We ran r²SCAN on SmPdSn (space group Pnma) and found that its elastic stiffness C11 is 140 GPa, its elastic stiffness C12 is 52.7 GPa, its elastic stiffness C13 is 63.2 GPa, its elastic stiffness C22 is 156 GPa, its elastic stiffness C23 is 95.2 GPa and its elastic stiffness C33 is 149 GPa.

We ran r²SCAN on LaIr2Ga3 (space group No. 63) and found that its elastic stiffness C44 is 50.9 GPa, its elastic stiffness C55 is 34.9 GPa and its elastic stiffness C66 is 48.8 GPa.

We ran r²SCAN on YFeCuSi2 (space group No. 119) and found that its elastic stiffness C11 is 216 GPa, its elastic stiffness C12 is 66.9 GPa, its elastic stiffness C13 is 82.1 GPa, its elastic stiffness C33 is 210 GPa, its elastic stiffness C44 is 95.5 GPa and its elastic stiffness C66 is 78.6 GPa.

We ran r²SCAN on Sc4Zn2In5 (space group No. 10) and found that its elastic stiffness C46 is 3.6 GPa.

We ran r²SCAN on BaHf(AsO4)2 (space group C2/m) and found that its elastic stiffness C44 is 42.9 GPa, its elastic stiffness C55 is 31.7 GPa, its elastic stiffness C66 is 34.0 GPa, its elastic stiffness C15 is -14.8 GPa, its elastic stiffness C25 is -18.0 GPa and its elastic stiffness C35 is -12.4 GPa.

We ran r²SCAN on LaMgGa3 (space group No. 63) and found that its elastic stiffness C11 is 104 GPa, its elastic stiffness C12 is 33.8 GPa, its elastic stiffness C13 is 26.1 GPa, its elastic stiffness C22 is 142 GPa, its elastic stiffness C23 is 36.2 GPa and its elastic stiffness C33 is 145 GPa.

When V2RhIr (space group No. 38) is calculated with r²SCAN, the elastic stiffness C44 is 114 GPa, the elastic stiffness C55 is 160 GPa and the elastic stiffness C66 is 77.2 GPa.

We ran r²SCAN on MnCo6Al5 (space group No. 65) and found that its elastic stiffness C11 is 365 GPa, its elastic stiffness C12 is 37.6 GPa, its elastic stiffness C13 is 122 GPa, its elastic stiffness C22 is 364 GPa, its elastic stiffness C23 is 118 GPa and its elastic stiffness C33 is 325 GPa.

When NdAu3Al7 (space group No. 167) is calculated with r²SCAN, the elastic stiffness C11 is 185 GPa, the elastic stiffness C12 is 73.2 GPa, the elastic stiffness C13 is 59.5 GPa, the elastic stiffness C33 is 248 GPa, the elastic stiffness C44 is 83.6 GPa and the elastic stiffness C14 is -1.7 GPa.

When Zr4Cu3 (space group I4/mmm) is calculated with r²SCAN, the elastic stiffness C11 is 172 GPa, the elastic stiffness C12 is 73.1 GPa, the elastic stiffness C13 is 101 GPa, the elastic stiffness C33 is 161 GPa, the elastic stiffness C44 is 62.5 GPa and the elastic stiffness C66 is 42.8 GPa.

We ran r²SCAN on BaSn4(PO4)6 (space group R-3) and found that its elastic stiffness C15 is 1.0 GPa.

When Rb2Pb(SeO4)2 (space group No. 166) is calculated with r²SCAN, the elastic stiffness C11 is 68.7 GPa, the elastic stiffness C12 is 33.8 GPa, the elastic stiffness C13 is 25.6 GPa, the elastic stiffness C33 is 74.1 GPa, the elastic stiffness C44 is 20.9 GPa and the elastic stiffness C14 is -2.9 GPa.

We ran r²SCAN on CaPdScO4 (space group No. 15) and found that its elastic stiffness C11 is 239 GPa, its elastic stiffness C12 is 92.0 GPa, its elastic stiffness C13 is 139 GPa, its elastic stiffness C22 is 128 GPa, its elastic stiffness C23 is 78.5 GPa and its elastic stiffness C33 is 218 GPa.

We ran r2SCAN+rVV10 on Ba2InO (space group No. 63) (remark: elastically unstable) and found that its elastic stiffness C44 is 24.6 GPa, its elastic stiffness C55 is 28.0 GPa and its elastic stiffness C66 is -3.4 GPa.

When β-Li3PO4 is calculated with r²SCAN, the elastic stiffness C11 is 134 GPa, the elastic stiffness C12 is 57.4 GPa, the elastic stiffness C13 is 44.0 GPa, the elastic stiffness C22 is 139 GPa, the elastic stiffness C23 is 36.8 GPa and the elastic stiffness C33 is 145 GPa.

When Ru6Al5Ge (space group Cmmm) is calculated with r²SCAN, the elastic stiffness C11 is 394 GPa, the elastic stiffness C12 is 130 GPa, the elastic stiffness C13 is 157 GPa, the elastic stiffness C22 is 393 GPa, the elastic stiffness C23 is 157 GPa and the elastic stiffness C33 is 366 GPa.

When SrZn11Al (space group C2/m) is calculated with r²SCAN, the elastic stiffness C44 is 73.5 GPa, the elastic stiffness C55 is 56.0 GPa, the elastic stiffness C66 is 56.2 GPa, the elastic stiffness C15 is -1.0 GPa, the elastic stiffness C25 is -0.3 GPa and the elastic stiffness C35 is 0.2 GPa.

We ran r2SCAN+rVV10 on AuBiSb2 (space group C2/m) and found that its elastic stiffness C46 is -13.3 GPa.

When Y3Rh4Ga2 (space group No. 12) is calculated with r²SCAN, the elastic stiffness C44 is 42.7 GPa, the elastic stiffness C55 is 32.8 GPa, the elastic stiffness C66 is 33.0 GPa, the elastic stiffness C15 is -0.8 GPa, the elastic stiffness C25 is 4.9 GPa and the elastic stiffness C35 is 11.6 GPa.

We ran r²SCAN on Ca2LaRh2 (space group No. 71) and found that its elastic stiffness C11 is 118 GPa, its elastic stiffness C12 is 69.4 GPa, its elastic stiffness C13 is 47.3 GPa, its elastic stiffness C22 is 103 GPa, its elastic stiffness C23 is 21.7 GPa and its elastic stiffness C33 is 55.1 GPa.

We ran r2SCAN+rVV10 on BaSrCa2Se4 (space group No. 10) and found that its elastic stiffness C46 is 10.8 GPa.

We ran r²SCAN on Sn2P5O15 (space group No. 7) and found that its elastic stiffness C46 is -0.5 GPa.

We ran r²SCAN on RbTaMoO6 (space group No. 74) and found that its elastic stiffness C44 is 95.6 GPa, its elastic stiffness C55 is 107 GPa and its elastic stiffness C66 is 76.4 GPa.

When ScIn2F6 (space group No. 2) is calculated with r²SCAN, the elastic stiffness C44 is 38.7 GPa, the elastic stiffness C55 is 31.6 GPa, the elastic stiffness C66 is 37.8 GPa, the elastic stiffness C14 is 15.0 GPa, the elastic stiffness C15 is 5.8 GPa and the elastic stiffness C16 is 1.5 GPa.

When NaP (space group No. 19) is calculated with r²SCAN, the elastic stiffness C11 is 59.5 GPa, the elastic stiffness C12 is 20.6 GPa, the elastic stiffness C13 is 19.9 GPa, the elastic stiffness C22 is 49.0 GPa, the elastic stiffness C23 is 15.7 GPa and the elastic stiffness C33 is 51.0 GPa.

We ran r2SCAN+rVV10 on TaP4S5Cl5 (space group No. 2) and found that its elastic stiffness C44 is 9.0 GPa, its elastic stiffness C55 is 5.9 GPa, its elastic stiffness C66 is 4.0 GPa, its elastic stiffness C14 is 0.7 GPa, its elastic stiffness C15 is 1.3 GPa and its elastic stiffness C16 is -1.8 GPa.

We ran r²SCAN on Mg7Pd2Zn2 (space group No. 12) and found that its elastic stiffness C46 is 4.4 GPa.

We ran r²SCAN on BaLaRh2In4 (space group No. 38) and found that its elastic stiffness C11 is 89.0 GPa, its elastic stiffness C12 is 72.0 GPa, its elastic stiffness C13 is 41.8 GPa, its elastic stiffness C22 is 110 GPa, its elastic stiffness C23 is 38.8 GPa and its elastic stiffness C33 is 79.3 GPa.

We ran r²SCAN on BaPd4Ge4 (space group No. 87) and found that its elastic stiffness C16 is -15.6 GPa.

We ran r²SCAN on Zr2Ti2C3 (space group No. 12) and found that its elastic stiffness C46 is -4.3 GPa.

When YPt5Sb (space group No. 123) is calculated with r²SCAN, the elastic stiffness C11 is 238 GPa, the elastic stiffness C12 is 150 GPa, the elastic stiffness C13 is 150 GPa, the elastic stiffness C33 is 240 GPa, the elastic stiffness C44 is 64.0 GPa and the elastic stiffness C66 is 78.7 GPa.

We ran r²SCAN on Sc3Zr2In4 (space group No. 12) and found that its elastic stiffness C11 is 127 GPa, its elastic stiffness C12 is 71.2 GPa, its elastic stiffness C13 is 48.2 GPa, its elastic stiffness C22 is 131 GPa, its elastic stiffness C23 is 45.7 GPa and its elastic stiffness C33 is 139 GPa.